Simulation summary

Calculations on RhCuZn2 [I4/mmm] with r2SCAN yield an energy above hull of 38 meV/atom, a cohesive energy of 3.39 eV/atom, a states at Fermi level of 0.25 per eV per atom, an unenhanced Sommerfeld coefficient of 2.40 mJ/(mol K²) and a density of 9.55 g/cm³.
With PBEsol+DMFT, we obtain for Ti4CoAu8Al3 [P4/mmm] (at 8 GPa) an electronic heat capacity coefficient γ of 76.00 mJ/(mol K²).